Zr4CoBi2 [I4/mcm] / r²SCAN / resistivity times mean free path along worst axis 89.1 ×10⁻¹⁶ Ω m²
Nb2MnSi3 [P63/mmc] / r²SCAN / resistivity times mean free path along worst axis 26.9 ×10⁻¹⁶ Ω m² / spin polarisation of current 5 %
GdMgIn [P-62m] / r²SCAN / resistivity times mean free path along worst axis 187 ×10⁻¹⁶ Ω m²
BaSr4Pd [C2/m] / r²SCAN / resistivity times mean free path along worst axis 57.7 ×10⁻¹⁶ Ω m² / spin polarisation of current -10 %
Y6GeTe5 [C2/m] / r²SCAN+rVV10 / resistivity times mean free path along worst axis 25.5 ×10⁻¹⁶ Ω m²
MgPtGa6 [C2/m] / r²SCAN / resistivity times mean free path along worst axis 15.1 ×10⁻¹⁶ Ω m²
Sr2NiCu3Ge4 [P-4m2] / r²SCAN / resistivity times mean free path along worst axis 37.8 ×10⁻¹⁶ Ω m²
VCrRh2 [P4/mmm] / r²SCAN / resistivity times mean free path along worst axis 11.7 ×10⁻¹⁶ Ω m²